Calculations on Pd2TiGe in I4/mmm with r2SCAN meta-GGA yield an E above hull of 81 meV atom⁻¹, a cohesive energy of the solid of 4.79 eV per atom, a N(E<sub>F</sub>) of 0.28 per eV per atom, a bare Sommerfeld coefficient of 2.64 mJ/(mol K²) and a mass per unit volume of 9.26 g/cm^3.
Calculations on TiMo3CN3 in P3m1 with PBEsol+DMFT yield an electronic heat capacity coefficient of 9.856 mJ/(mol K²).
With r2SCAN meta-GGA, we obtain for Ba<sub>2</sub>RhPtGa in P4/nmm, #129 an E above hull of 36 meV atom⁻¹, a cohesive energy of the solid of 4.34 eV per atom, a N(E<sub>F</sub>) of 0.49 per eV per atom, a bare Sommerfeld coefficient of 5.80 mJ/(mol K²), a mass per unit volume of 7.24 g/cm^3 and a ΔE<sub>f</sub> with SOC of -0.696 eV per atom.
Calculations on YPtAg in Cmcm, #63 with r2SCAN meta-GGA yield an E above hull of 20 meV atom⁻¹, a cohesive energy of the solid of 5.10 eV per atom, a N(E<sub>F</sub>) of 0.39 per eV per atom, a bare Sommerfeld coefficient of 2.73 mJ/(mol K²), a mass per unit volume of 10.63 g/cm^3 and a ΔE<sub>f</sub> with SOC of -0.855 eV per atom.
With r²SCAN+rVV10, we obtain for BaAg<sub>2</sub>SnSe<sub>4</sub> in I222, #23 a C<sub>V</sub> at 50 K of 104.0 J/(mol K), a C<sub>V</sub> at 100 K of 156.8 J/(mol K), a C<sub>V</sub> at 200 K of 185.6 J/(mol K), a C<sub>V</sub> at 298 K of 192.8 J/(mol K), a C<sub>V</sub> at 600 K of 197.6 J/(mol K) and a C<sub>V</sub> at 1000 K of 199.2 J/(mol K).
With r2SCAN meta-GGA, we obtain for HfTaRu<sub>2</sub> in P4/mmm, #123 an E above hull of 49 meV atom⁻¹, a cohesive energy of the solid of 7.32 eV per atom, a N(E<sub>F</sub>) of 0.67 per eV per atom, a bare Sommerfeld coefficient of 6.28 mJ/(mol K²), a mass per unit volume of 14.34 g/cm^3 and a ΔE<sub>f</sub> with SOC of -0.608 eV per atom.
Calculations on Sr<sub>2</sub>Bi<sub>2</sub>O<sub>5</sub> in P2<sub>1</sub>/m, #11 with r2SCAN meta-GGA yield a C<sub>V</sub> at 50 K of 55.8 J/(mol K), a C<sub>V</sub> at 100 K of 111.6 J/(mol K), a C<sub>V</sub> at 200 K of 167.4 J/(mol K), a C<sub>V</sub> at 298 K of 191.7 J/(mol K), a C<sub>V</sub> at 600 K of 215.1 J/(mol K) and a C<sub>V</sub> at 1000 K of 220.5 J/(mol K). Experimentally, Sr2Bi2O5 (phase not stated) has a heat capacity of 201.9 J/(mol K) (298.15 K).
Calculations on Ba<sub>4</sub>GaSn<sub>3</sub> in Pmm2, #25 with r2SCAN meta-GGA yield an E above hull of 32 meV atom⁻¹, a cohesive energy of the solid of 3.35 eV per atom, a N(E<sub>F</sub>) of 0.39 per eV per atom, a bare Sommerfeld coefficient of 7.36 mJ/(mol K²), a mass per unit volume of 5.18 g/cm^3 and a ΔE<sub>f</sub> with SOC of -0.756 eV per atom.
Calculations on Na<sub>5</sub>CeO<sub>5</sub> in C2/m, #12 with r2SCAN meta-GGA yield an E above hull of 33 meV atom⁻¹, a cohesive energy of the solid of 4.15 eV per atom, a N(E<sub>F</sub>) of 0.50 per eV per atom, a bare Sommerfeld coefficient of 13.1 mJ/(mol K²) and a mass per unit volume of 3.49 g/cm^3.
With r2SCAN meta-GGA, we obtain for beta-LiSn an E above hull of 0.0 meV atom⁻¹, a cohesive energy of the solid of 2.75 eV per atom, a N(E<sub>F</sub>) of 0.24 per eV per atom, a bare Sommerfeld coefficient of 1.12 mJ/(mol K²), a mass per unit volume of 4.94 g/cm^3 and a ΔE<sub>f</sub> with SOC of -0.329 eV per atom. Experimentally, LiSn (ζ) has a formation enthalpy of -70.2 kJ/mol.
With r2SCAN meta-GGA, we obtain for Nd<sub>2</sub>Re<sub>3</sub>B<sub>6</sub> in C2/c, #15 (remark: 4f levels left out) an E above hull of 0.0 meV atom⁻¹, a N(E<sub>F</sub>) of 0.39 per eV per atom, a bare Sommerfeld coefficient of 10.0 mJ/(mol K²), a mass per unit volume of 11.06 g/cm^3 and a ΔE<sub>f</sub> with SOC of -0.487 eV per atom.
With r²SCAN+rVV10, we obtain for Y<sub>2</sub>S in P-3m1, #164 an E above hull of 31 meV atom⁻¹, a cohesive energy of the solid of 5.44 eV per atom, a N(E<sub>F</sub>) of 0.51 per eV per atom, a bare Sommerfeld coefficient of 3.63 mJ/(mol K²) and a mass per unit volume of 4.51 g/cm^3.
Calculations on MgIn in Cm, #8 with r2SCAN meta-GGA yield an E above hull of 49 meV atom⁻¹, a cohesive energy of the solid of 2.14 eV per atom, a N(E<sub>F</sub>) of 0.40 per eV per atom, a bare Sommerfeld coefficient of 1.88 mJ/(mol K²) and a mass per unit volume of 4.93 g/cm^3.
Calculations on C4H5EuN2O7S in #14 with r²SCAN+rVV10 yield an E above hull of 100 meV atom⁻¹, a cohesive energy of the solid of 4.99 eV per atom, a N(E<sub>F</sub>) of 0.15 per eV per atom, a bare Sommerfeld coefficient of 7.0 mJ/(mol K²) and a mass per unit volume of 2.99 g/cm^3.
With r2SCAN meta-GGA, we obtain for ullmannite-type IrSbSe in P2<sub>1</sub>3, #198 a C<sub>V</sub> at 50 K of 17.7 J/(mol K), a C<sub>V</sub> at 100 K of 46.2 J/(mol K), a C<sub>V</sub> at 200 K of 65.4 J/(mol K), a C<sub>V</sub> at 298 K of 70.5 J/(mol K), a C<sub>V</sub> at 600 K of 73.8 J/(mol K) and a C<sub>V</sub> at 1000 K of 74.4 J/(mol K).
Calculations on wurtz-stannite Li<sub>2</sub>CdSnS<sub>4</sub> with r2SCAN meta-GGA yield a C<sub>V</sub> at 50 K of 48.0 J/(mol K), a C<sub>V</sub> at 100 K of 96.0 J/(mol K), a C<sub>V</sub> at 200 K of 154.4 J/(mol K), a C<sub>V</sub> at 298 K of 176.8 J/(mol K), a C<sub>V</sub> at 600 K of 193.6 J/(mol K) and a C<sub>V</sub> at 1000 K of 197.6 J/(mol K).
Calculations on TaW<sub>2</sub>N<sub>3</sub> in R32, #155 with DFT (PBEsol) yield an entropy at 298.15 K of 126.72 J/(mol K).
With r2SCAN meta-GGA, we obtain for hexagonal perovskite BaVS<sub>3</sub> an E above hull of 44 meV atom⁻¹, a cohesive energy of the solid of 4.75 eV per atom, a N(E<sub>F</sub>) of 0.43 per eV per atom, a bare Sommerfeld coefficient of 5.05 mJ/(mol K²) and a mass per unit volume of 4.21 g/cm^3. In experiments on BaVS3 (P63/mmc), the density is 4.28 g/cm³ (hexagonal, X-ray diffraction).
With r2SCAN meta-GGA, we obtain for Bi4Ir6O19 in I23 a vibrational entropy at 50 K of 99 J/(mol K), a vibrational entropy at 100 K of 229 J/(mol K), a vibrational entropy at 200 K of 476 J/(mol K), a vibrational entropy at 298 K of 679 J/(mol K), a vibrational entropy at 600 K of 1116 J/(mol K) and a vibrational entropy at 1000 K of 1467 J/(mol K).
With PBEsol+DMFT, we obtain for Ta2V4CN2 in C2 an electronic heat capacity coefficient of 12.609 mJ/(mol K²).
Calculations on Ta<sub>3</sub>FeCo<sub>7</sub>Sn in R3m, #160 (at a pressure of 3 GPa) with PBEsol+DMFT yield an electronic heat capacity coefficient of 58.46 mJ/(mol K²).
With r2SCAN meta-GGA, we obtain for 2H-AuAlO<sub>2</sub> a C<sub>V</sub> at 50 K of 13.2 J/(mol K), a C<sub>V</sub> at 100 K of 28.4 J/(mol K), a C<sub>V</sub> at 200 K of 56.0 J/(mol K), a C<sub>V</sub> at 298 K of 73.6 J/(mol K), a C<sub>V</sub> at 600 K of 91.6 J/(mol K) and a C<sub>V</sub> at 1000 K of 96.8 J/(mol K).
Calculations on Y<sub>5</sub>Si<sub>4</sub> in P2<sub>1</sub>/c, #14 with r2SCAN meta-GGA yield an E above hull of 11 meV atom⁻¹, a cohesive energy of the solid of 5.20 eV per atom, a N(E<sub>F</sub>) of 0.44 per eV per atom, a bare Sommerfeld coefficient of 9.36 mJ/(mol K²) and a mass per unit volume of 4.37 g/cm^3. When Y5Si4 (phase not stated) is measured, the density is 4.51 g/cm³ (X-ray).
With PBEsol+DMFT, we obtain for FeB in P-6m2, #187 an electronic heat capacity coefficient of 2.680 mJ/(mol K²). Experiment gives FeB (Pnma) a Sommerfeld coefficient of 10.33 mJ/(mol K²).